Computed values

Q: What does r²SCAN give for a (11-1)-oriented Ba3IrO6 surface [C2/m] (outermost layer O, subsurface Ba and, on the other side, outermost layer O, subsurface BaIrO2)?
A: The mean E_surf is 0.80 J/m² and the half the trace of the mean surface stress tensor (tensile positive) is 0.5 N/m.